DFT results

At the r²SCAN+U level, potassium copper phosphate (Pbca, no. 61) shows an energy above the ground-state hull of 0.0 meV per atom and a crystal density of 3.21 g/cm3.
According to DFT (r2SCAN), InO₃RbSr (Cmcm, no. 63) has an energy above the ground-state hull of 35 meV per atom, a cohesive energy of 4.36 eV atom⁻¹ and a crystal density of 4.96 g/cm3.